Calculated properties

Q: What does r2SCAN give for Ca2Mn2N3 [C2/m]?
A: The largest magnetic moment from the spin density integrated over an atomic sphere is 2.84 Bohr magnetons.

Task: estimate the r2SCAN+U result for RbCuPdF5 [Pnma].
Answer: largest magnetic moment from the spin density integrated over an atomic sphere 0.80 Bohr magnetons, average spin splitting in the highest 1 eV of occupied states 0.004 eV, mean spin splitting ⟨ΔEs⟩ of the empty bands (lowest 1 eV) 0.012 eV and altermagnetic stabilisation energy, min E_other − min EAM 0.1 meV per magnetic atom

Task: estimate the r2SCAN+U result for KPuF4 [P4/mmm].
Answer: largest magnetic moment from the spin density integrated over an atomic sphere 4.47 Bohr magnetons

Task: estimate the r2SCAN+U+rVV10 result for CoMoPoO6 [P21212, no. 18].
Answer: largest magnetic moment from the spin density integrated over an atomic sphere 2.61 Bohr magnetons, average spin splitting in the highest 1 eV of occupied states 0.032 eV, mean spin splitting ⟨ΔEs⟩ of the empty bands (lowest 1 eV) 0.014 eV and altermagnetic stabilisation energy, min E_other − min EAM 0.0 meV per magnetic atom

Q: What does r2SCAN+U+rVV10 give for sodium iron chloride (NaFe3Cl9) [Cc, no. 9]?
A: The largest magnetic moment from the spin density integrated over an atomic sphere is 3.87 Bohr magnetons, the average spin splitting in the highest 1 eV of occupied states is 0.013 eV, the mean spin splitting ⟨ΔEs⟩ of the empty bands (lowest 1 eV) is 0.006 eV and the altermagnetic stabilisation energy, min E_other − min EAM is -0.4 meV per magnetic atom.

Task: estimate the r2SCAN+rVV10 result for thallium protactinium uranium selenide (Tl3PaU2Se6) [C2/m, no. 12].
Answer: largest magnetic moment from the spin density integrated over an atomic sphere 2.61 Bohr magnetons

Q: What does r2SCAN+rVV10 give for chromium niobium telluride (CrNb2Te6) [C2/m, no. 12]?
A: The largest magnetic moment from the spin density integrated over an atomic sphere is 3.09 Bohr magnetons.

Q: What does r2SCAN+U give for copper hafnium fluoride (CuHfF6) [I4/mmm, no. 139]?
A: The largest magnetic moment from the spin density integrated over an atomic sphere is 0.85 Bohr magnetons.

Q: What does r2SCAN give for CrFeRh intermetallic [P-6m2, no. 187]?
A: The largest magnetic moment from the spin density integrated over an atomic sphere is 2.88 Bohr magnetons.

Task: estimate the r2SCAN result for Ti2FeAu intermetallic [P4/mmm, no. 123].
Answer: largest magnetic moment from the spin density integrated over an atomic sphere 2.09 Bohr magnetons

Q: What does r2SCAN give for lithium uranium selenide (Li8USe6) [R-3, no. 148]?
A: The largest magnetic moment from the spin density integrated over an atomic sphere is 2.00 Bohr magnetons.

Task: estimate the r2SCAN+U+rVV10 result for lithium bismuth manganese bromide (LiBiMnBr6) [P-31c, no. 163].
Answer: largest magnetic moment from the spin density integrated over an atomic sphere 4.56 Bohr magnetons

Q: What does r2SCAN give for strontium aluminum uranium sulfide (Sr2AlUS6) [P21/c, no. 14]?
A: The largest magnetic moment from the spin density integrated over an atomic sphere is 1.18 Bohr magnetons, the average spin splitting in the highest 1 eV of occupied states is 0.014 eV, the mean spin splitting ⟨ΔEs⟩ of the empty bands (lowest 1 eV) is 0.010 eV and the altermagnetic stabilisation energy, min E_other − min EAM is 0.1 meV per magnetic atom.

Q: What does r2SCAN+U give for barium manganese tantalum oxide (Ba2MnTaO6) [Pnma, no. 62]?
A: The largest magnetic moment from the spin density integrated over an atomic sphere is 3.38 Bohr magnetons and the altermagnetic stabilisation energy, min E_other − min EAM is -17 meV per magnetic atom.

Task: estimate the r2SCAN result for scandium cobalt silicide (Sc2CoSi2) [Pbam, no. 55].
Answer: largest magnetic moment from the spin density integrated over an atomic sphere 0.72 Bohr magnetons and altermagnetic stabilisation energy, min E_other − min EAM -12 meV per magnetic atom

Task: estimate the r2SCAN+U+rVV10 result for thallium silver manganese chloride (Tl2AgMnCl5) [Cmc21, no. 36].
Answer: largest magnetic moment from the spin density integrated over an atomic sphere 4.51 Bohr magnetons and altermagnetic stabilisation energy, min E_other − min EAM -0.3 meV per magnetic atom

Q: What does r2SCAN give for Ru2FeGa intermetallic [P4/mmm, no. 123]?
A: The largest magnetic moment from the spin density integrated over an atomic sphere is 3.17 Bohr magnetons.

Task: estimate the r2SCAN+U result for magnesium cobalt vanadium oxide (Mg14CoVO16) [P4/mmm, no. 123].
Answer: largest magnetic moment from the spin density integrated over an atomic sphere 2.59 Bohr magnetons

Q: What does r2SCAN+rVV10 give for SrGdCuSe3 [Pnma]?
A: The largest magnetic moment from the spin density integrated over an atomic sphere is 6.98 Bohr magnetons and the altermagnetic stabilisation energy, min E_other − min EAM is 0.0 meV per magnetic atom.

Task: estimate the r2SCAN result for TaNi3Pt4 intermetallic [I4/mmm, no. 139].
Answer: largest magnetic moment from the spin density integrated over an atomic sphere 0.83 Bohr magnetons

Q: What does r2SCAN give for chromium cobalt nitride (Cr3CoN) [Cmcm, no. 63]?
A: The largest magnetic moment from the spin density integrated over an atomic sphere is 2.26 Bohr magnetons.

Task: estimate the r2SCAN result for CoRu2Ga3 intermetallic [P4/mmm, no. 123].
Answer: largest magnetic moment from the spin density integrated over an atomic sphere 0.89 Bohr magnetons

Q: What does r2SCAN give for ScCoNiP2 [I-4m2]?
A: The largest magnetic moment from the spin density integrated over an atomic sphere is 0.95 Bohr magnetons.

Task: estimate the r2SCAN result for HfTi3In3 intermetallic [P63/m, no. 176].
Answer: largest magnetic moment from the spin density integrated over an atomic sphere 0.91 Bohr magnetons